| compound | space group | system | method | remark | result |
|---|---|---|---|---|---|
| In2GaAs3 | #119 | p-type transport | HSE06+SOC | - | 600 K Seebeck coefficient when doped to 1e+18 carriers per cubic centimeter 524 μV K⁻¹; 600 K Seebeck coefficient when doped to 1e+19 carriers per cubic centimeter 345 μV K⁻¹; 600 K Seebeck coefficient when doped to 1e+20 carriers per cubic centimeter 175 μV K⁻¹; 600 K Seebeck coefficient when doped to 1e+21 carriers per cubic centimeter 73 μV K⁻¹ |
| AgBi2Se4 | #12 | - | r²SCAN+rVV10 | - | Ag-4d N(E_F) per eV per Ag atom 0.57; Bi-6s N(E_F) per eV per Bi atom 0.13; Bi-6p N(E_F) per eV per Bi atom 0.10; Se-4p N(E_F) per eV per Se atom 0.88 |
| Ru(10-11)/single-layer WSe2 | - | - | r²SCAN+rVV10 | - | W_ad (unrelaxed) 1.30 J/m²; interfacial separation d_int 2.30 Å; contact work function 5.04 eV; vacuum-level shift ΔE_vac upon sheet adsorption -0.713 eV |
| Mn3SeI7 | #156 | - | HSE06 | - | maximum absolute local magnetic moment on Mn (atomic-sphere integration) 4.29 μB; maximum absolute local magnetic moment on Se (atomic-sphere integration) 0.47 μB; maximum absolute local magnetic moment on I (atomic-sphere integration) 0.13 μB |
| Ti4NiZn | #123 | - | r2SCAN | - | ⟨v_F²⟩^(1/2) 0.31 ×10⁶ m/s; logarithmic average phonon frequency ω_log 16 meV; root-mean-square phonon energy ħω_2 weighted by electron–phonon coupling 20 meV; EPC constant λ × second moment of the phonon energy ⟨ω²⟩ 190 meV²; phonon energy ħω where cumulative λ(ω) reaches λ/2 15 meV; phonon cutoff energy 40 meV |
| VZn2Ga | #123 | - | PET-OMat-S (machine-learned potential) | - | minimum optical phonon frequency ω_min at the Γ point (imaginary modes negative) 147.2 cm^-1 |
| K3NdAs2S8 | #15 | - | HSE06 | 4f levels left out | calculated minimum direct band gap 2.91 eV |
| RbEu2I5 | #14 | - | r²SCAN+rVV10 | - | spacing between the uppermost valence band and the next one of like spin 0.00 eV; energy offset to the valence-band maximum of the other spin channel 2.44 eV |
| NiIrSi | #62 | - | r2SCAN | - | optical absorption per unit volume of a small spherical particle in water between 400 and 700 nm 14 μm²/μm³; optical absorption per unit volume of a small spherical particle in water between 700 and 1350 nm 4.1 μm²/μm³ |
| PbHfSi2O7 | #5 | - | r2SCAN | - | calculated minimum direct band gap 4.16 eV; calculated band-gap energy (incl. SOC) 3.81 eV |
| Zn3Se2S | #9 | S on the Zn site (S(Zn)), 4a site at (0.02, 0.42, 0.01) | r²SCAN with HSE06 band edges | - | transition level ε(2+/+) measured from the VBM 0.10 eV; transition level ε(2+/+) measured down from the CBM 2.58 eV; transition level ε(+/0) measured from the VBM 0.53 eV; transition level ε(+/0) measured down from the CBM 2.14 eV; transition level ε(0/−) measured from the VBM 1.59 eV; transition level ε(0/−) measured down from the CBM 1.08 eV |
| ScZrRuGa | P4mm | - | r2SCAN | - | ε″ (interband, 0.5 eV) 13; ε″ (interband, 0.75 eV) 29; ε″ (interband, 1 eV) 34; ε″ (interband, 1.25 eV) 35; ε″ (interband, 1.5 eV) 34; ε″ (interband, 2 eV) 29 |
| Aurivillius-phase BaBi2Ta2O9 | #139 | - | r²SCAN with the gap of HSE06, with independent particles | - | max. principal RI (λ = 450 nm) 2.41 |
| Mg5Se4S | #71 | S self-interstitial (S(i)) | HSE06 | - | transition level ε(+/0) measured from the VBM 0.01 eV; transition level ε(+/0) measured down from the CBM 2.68 eV |
| RbLiNbCl6 | #163 | - | r²SCAN+rVV10 | - | Nb-site field-gradient asymmetry parameter 0.00; absolute value of eQV_zz/h at the niobium nucleus 127 MHz; highest nuclear quadrupole resonance frequency of niobium 21.2 MHz; electric field gradient V_zz at Cl 8.06 ×10²¹ V/m²; Cl-site field-gradient asymmetry parameter 0.39; absolute value of eQV_zz/h at the chlorine nucleus 15.9 MHz |
| TeSe3O9 | #9 | - | r2SCAN | - | elastic modulus c11 45.3 GPa; elastic modulus c12 5.8 GPa; elastic modulus c13 21.3 GPa; elastic modulus c22 34.5 GPa; elastic modulus c23 11.9 GPa; elastic modulus c33 55.7 GPa |